Calculated properties

Q: What does DFT (r2SCAN) give for intermetallic Pt2AgCu5 [P4/mmm]?
A: The volume is 13.2 Å³/atom.